formula & symmetry & theory & remark & result \\
\hline
Ta3B2C & Cmmm & DFT-r2SCAN & - & unit cell volume (Z = 2) 136.6 Å³ \\
Ag3Zn3Ge2 & Pmm2 & PET-OMAD-S (machine-learned potential) & - & unit-cell volume (Z = 1) 128.7 Å³ \\
Y2Ga2AlSb5 & R3m & DFT-PBEsol & - & volume of the conventional unit cell (hexagonal axes) 989.2 Å³; number of formula units Z 3 \\
NiGa16TiSn6O40 & P1 & r2SCANh & - & unit cell volume 742.4 Å³; number of formula units Z 1 \\
Pd6Ge2Si & P-62c & SevenNet-l3i5 (machine-learned potential) & - & cell volume 273.9 Å³; number of atoms in the cell 18; volume per atom 15.21 Å³ \\
RbLuCl4 & P2/c & r2SCAN+rVV10 & - & cell volume 368.6 Å³; number of formula units Z 2; volume per atom 30.72 Å³ \\
TiSnO4 & Pbca & DFT-r2SCAN & - & cell volume 542.9 Å³; number of atoms in the cell 48 \\
Hf2NiGa3 & R-3m & DFT-r2SCAN & - & unit-cell volume (hexagonal axes) 283.0 Å³; number of atoms in the cell 18 \\
YbOBr & P4/nmm & rVV10 & - & unit-cell volume (6 atoms) 120.8 Å³ \\
Be2PI & R3m & PET-MAD-S 1.6+D3(BJ) (machine-learned potential) & - & unit cell volume (hexagonal axes, 12 atoms) 240.7 Å³ \\
Ga4Al4N7P & Cm & DFT-PBEsol & - & unit cell volume 380.4 Å³; number of atoms in the cell 32; volume per atom 11.89 Å³ \\
CsCl-type RuGa & - & DFT-r2SCAN & - & conventional cell volume (Z = 1) 26.98 Å³ \\
cubic perovskite BaZrO3 & - & DFT-PBEsol & - & unit-cell volume (5 atoms) 73.07 Å³ \\
CoAl6 & R-3m & PET-OMat-S (machine-learned potential) & - & unit cell volume (hexagonal axes, Z = 3) 319.6 Å³; volume per atom 15.22 Å³ \\
Ti2AlB2 & Cmmm & DFT-r2SCAN & - & unit-cell volume (Z = 2) 113.2 Å³ \\
In2Ga3As4Sb & Imm2 & PET-OMat-S+D3(BJ) (machine-learned potential) & - & unit cell volume 525.5 Å³; number of atoms in the cell 20 \\
Hf3Pt2 & P-3m1 & DFT-r2SCAN & doubtful & cell volume (Z = 1) 105.2 Å³; volume per atom 21.04 Å³ \\
zinc-blende GaN & - & DFT-r2SCAN & - & volume of the unit cell 91.51 Å³; number of atoms in the cell 8 \\
NiPS3 & C2/m & BLYP & it relaxed far from the starting structure & unit cell volume 771.4 Å³; number of atoms in the cell 20; volume per atom 38.57 Å³ \\
sigma-Ta2Al & - & rVV10 & - & unit cell volume 522.0 Å³; number of atoms in the cell 30; volume per atom 17.40 Å³ \\
Hf6WSi & Pm-3 & DFT-r2SCAN & - & unit-cell volume (8 atoms) 159.0 Å³; volume per atom 19.87 Å³ \\
Y2ZrGeTe6 & C2/m & r2SCAN+rVV10 & - & volume of the unit cell (20 atoms) 648.2 Å³ \\
Fe2CoPb & F-43m & PET-OMat-S (machine-learned potential) & - & cell volume V 226.5 Å³; number of formula units Z 4 \\
BaCoN & Pnma & DFT-r2SCAN & - & unit-cell volume 1242 Å³; number of atoms in the cell 60; volume per atom 20.70 Å³ \\
Ba2LaBiO6 & C2/m & DFT-r2SCAN & - & cell volume 341.0 Å³; number of atoms in the cell 20; volume per atom 17.05 Å³ \\
Mg3ZnIn2 & P4/mmm & DFT-r2SCAN & - & volume of the conventional unit cell 125.8 Å³; number of atoms in the cell 6; volume per atom 20.96 Å³ \\
NaAcCu2Sb2 & P-3m1 & DFT-r2SCAN & - & unit cell volume (6 atoms) 150.7 Å³ \\
TiTaWAl & Imm2 & DFT-HSE06 & - & cell volume (8 atoms) 130.4 Å³; volume per atom 16.30 Å³ \\
cubic perovskite PbSnO3 & - & DFT-PBEsol & - & unit cell volume 67.66 Å³; number of formula units Z 1 \\
BaAg2Se2 & I4/mmm & DFT (LDA) & - & unit cell volume 233.7 Å³; number of formula units Z 2 \\
GdPdSn & P-62m & DFT-PBEsol & - & volume of the unit cell 193.1 Å³; number of atoms in the cell 9 \\
C14 HfAl2 & P63/mmc & MACE-MPA-0 (machine-learned potential) & - & cell volume (12 atoms) 208.5 Å³; volume per atom 17.38 Å³ \\